compound & symmetry & method & colour CIELAB (L*) & colour CIELAB (a*) & colour CIELAB (b*) & colour CIELAB (C*) \\
\hline
tetragonal Ca2Pd5Cu2Ge (calcium palladium copper germanide) & P4/mbm, No. 127 & r2SCAN & 79 & 1 & 2 & 3 \\
CaLa2Rh9 & R-3m & r2SCAN & 83 & 1 & 4 & 4 \\
La3Ir3O11 & Pn-3 & r2SCAN & 48 & -7 & -6 & 9 \\
Ca2Au3Al4Si & P-4m2 & r2SCAN & 79 & 4 & 4 & 6 \\
cubic Zr-Fe-Ir compound Zr2FeIr & Fm-3m, No. 225 & r2SCAN & 77 & -3 & 0.00 & 3 \\
tetragonal Ti-Fe-Zn compound Ti4Fe5Zn & P4/mmm, No. 123 & r2SCAN & 75 & 0.00 & 0.00 & 0.00 \\
Y3Cu4Si2 & P-62m & r2SCAN & 74 & -1 & -3 & 4 \\
rhombohedral silver bismuth telluride & R-3m, No. 166 & r2SCAN+rVV10 & 89 & -1 & -2 & 2 \\
rhombohedral FLa8P3Se4 & R-3m, No. 166 & r2SCAN+rVV10 & 43 & -2 & -20 & 20 \\
monoclinic AuS2Te3Y6 & C2/m, No. 12 & r2SCAN+rVV10 & 63 & 2 & 10 & 11 \\
tetragonal Y2Au3Al4Si (yttrium gold aluminum silicide) & P-4m2, No. 115 & r2SCAN & 77 & -2 & 0.00 & 2 \\
Pt5GaSn & P4/mmm & r2SCAN & 82 & 2 & 2 & 2 \\
orthorhombic WMn2B4 (tungsten manganese boride) & Immm, No. 71 & r2SCAN & 78 & 1 & 2 & 2 \\
hexagonal Sc-Mn-Ni compound Sc2Mn3Ni & P6_3/mmc, No. 194 & r2SCAN & 78 & 2 & 2 & 3 \\
orthorhombic Hf-Au-Zn compound HfAuZn3 & Pnma, No. 62 & r2SCAN & 81 & 0.00 & 0.00 & 0.00 \\
monoclinic Sc6Se5 (scandium selenide) & C2/m, No. 12 & r2SCAN & 78 & -2 & 20 & 20 \\